ZrSiSe in P4/nmm, holes by HSE06 + spin-orbit coupling → Seebeck coefficient at 300 K (doping 1e+18 per cm³) 13 μV/K, Seebeck coefficient at 300 K (doping 1e+20 per cm³) 38 μV/K, Seebeck coefficient at 300 K (doping 1e+21 per cm³) 32 μV/K
Li2Sr2Zn in Immm by r2SCAN+rVV10 → shear modulus 7 GPa, Young's modulus 19 GPa
GaP (gallium monophosphide) by PBEsol, with HSE06's band energies → acoustic phonons' share of the electrons' resistance, to the nearest 5% 60 %, momentum relaxation time of electrons 63 fs, electron mobility from full matrix elements, along the best axis 320 cm²/(V s), size of the Seebeck coefficient with 10¹⁸ electrons per cm³, by that model 470 μV/K, electrons' density-of-states mass on HSE06's bands 1.38 mₑ, acoustic phonons' share of the holes' resistance, to the nearest 5% 30 %
ZrSe2 on GeS by HSE06 with r2SCAN's spin-orbit shift → calculated lower sheet's gap 2.38 eV, calculated upper sheet's gap 1.08 eV
amorphous Si68Al18P14 oxide by r2SCAN+rVV10 (remark: a learned potential made the glass) → density 2.301 g/cm³, Young's modulus 67.072 GPa, mean coordination of the cations 4.015, mean bond length 1.632 Å, formation energy -2.888 eV/atom
hexagonal Ho2In in P6_3/mmc, neutral indium vacancy defect (Vac_In), In-rich by DFT-r2SCAN → unrelaxed formation energy 3.45 eV
tetragonal CdSnAs2(100) on top of tetragonal ZnSnAs2(100), coincidence cell 3 by r2SCAN+rVV10 → work of separation 1.56 J/m², shortest distance across 2.46 Å, interface dipole -0.13 eV
tetragonal Mg6RhZn in I4/mmm by DFT-r2SCAN → bulk modulus 56 GPa
hexagonal LiSrP in P6_3/mmc, at 300 K by DFT-r2SCAN → lattice thermal conductivity within one 100 nm grain (a) 2.5 W/(m K), lattice thermal conductivity within one 100 nm grain (b) 2.5 W/(m K), lattice thermal conductivity within one 100 nm grain (c) 2.5 W/(m K)
orthorhombic Al2SiO4F2 in Pnma by GW (G₀W₀@r2SCAN) → calculated least direct gap 10.05 eV, quasiparticle weight at valence top 0.83, quasiparticle weight at conduction bottom 0.87
CsRb3Au2Bi2 in Pm by MACE-MPA-0+D3(BJ) (machine-learned potential) → elastic Debye temperature 97.15 K
trigonal Hf2NiCu3Ga2 in P3m1 by DFT-r2SCAN → bulk modulus 154 GPa